| crystal | symmetry | theory | result |
|---|---|---|---|
| BaBe6Si2P2 | C2/m | r²SCAN | unit-cell volume (Z = 2) 328.7 Å³ |
| Hg₂S₃Sn₄Te₃ | No. 6 | r²SCAN | unit-cell volume 358.2 Å³; number of atoms in the cell 12; volume per atom 29.85 Å³ |
| MgNi₅Sc₄ | No. 123 | r²SCAN | unit-cell volume (10 atoms) 152.4 Å³ |
| Li₃Sb₂Y | No. 164 | r2SCAN+rVV10 | unit-cell volume 126.5 Å³; number of formula units Z 1 |
| Cu₅Ni₄Sn₃ | No. 156 | HSE06 | unit-cell volume (12 atoms) 161.4 Å³ |
| CsSe₄TaTl₂ | No. 121 | GAM | unit-cell volume (Z = 2) 616.4 Å³ |
| Li₆MnO₄ | No. 186 | PET-OMat-S (machine-learned potential) | unit-cell volume (Z = 2) 214.2 Å³; volume per atom 9.738 Å³ |
| LiBO2 | I-42d | r2SCAN+D4 | unit-cell volume (16 atoms) 113.3 Å³; volume per atom 7.078 Å³ |
| Ag₃Br₂Cl₆W | No. 12 | r2SCAN+U+rVV10 | unit-cell volume 593.0 Å³; number of formula units Z 2 |
| Co(ClO4)2 | R-3 | r2SCAN+rVV10 | unit-cell volume (hexagonal axes) 413.2 Å³; number of formula units Z 3 |
| Ba3La2Gd2O9 | R3 | r²SCAN | unit-cell volume (hexagonal axes, Z = 3) 896.6 Å³ |
| TiMoVN3 | Imm2 | PBEsol | unit-cell volume 110.8 Å³; number of formula units Z 2 |
| Sr2RuZrO6 | I4/m | PBEsol | unit-cell volume 256.5 Å³; number of atoms in the cell 20 |
| F₆Na₃Tl | No. 225 | r²SCAN | unit-cell volume (Z = 4) 630.0 Å³; volume per atom 15.75 Å³ |
| Ag₂Ga₂SSe₃ | No. 5 | PBEsol | unit-cell volume 372.8 Å³; number of formula units Z 2 |
| LaSb₃ | No. 221 | PBE | unit-cell volume (Z = 1) 113.6 Å³ |